Simulation summary

We ran HSE06+SOC on electron carriers in Ba3O4Zn (R-3c, rhombohedral) and found that its S (300 K, doping 1e+18 cm⁻³) is -556 uV/K, its S (300 K, doping 1e+19 cm⁻³) is -358 uV/K, its S (300 K, doping 1e+20 cm⁻³) is -168 uV/K and its S (300 K, doping 1e+21 cm⁻³) is -39 uV/K.

When p-type transport in AuGaHf (P-6m2, hexagonal) is calculated with HSE06+SOC, the S (300 K, doping 1e+18 cm⁻³) is -14 uV/K, the S (300 K, doping 1e+19 cm⁻³) is -14 uV/K, the S (300 K, doping 1e+20 cm⁻³) is -14 uV/K and the S (300 K, doping 1e+21 cm⁻³) is 1 uV/K.

When electron carriers in F6Mg2Sn (P-31m, trigonal) is calculated with HSE06+SOC, the S (300 K, doping 1e+18 cm⁻³) is -497 uV/K, the S (300 K, doping 1e+19 cm⁻³) is -307 uV/K, the S (300 K, doping 1e+20 cm⁻³) is -170 uV/K and the S (300 K, doping 1e+21 cm⁻³) is -71 uV/K.

When electrons in Ag2In2SiSe6 (Cc) is calculated with r2SCAN+SOC, the S (300 K, doping 1e+18 cm⁻³) is -264 uV/K, the S (300 K, doping 1e+19 cm⁻³) is -102 uV/K and the S (300 K, doping 1e+20 cm⁻³) is -29 uV/K.